At the r²SCAN+rVV10 level, Rh4Pt3Se13 (P-3) shows a unit cell volume (40 atoms) of 803.6 Å³.
At the r²SCAN+U level, V3Mn2Cs2O11 (Cm) shows a unit cell volume (36 atoms) of 668.9 Å³.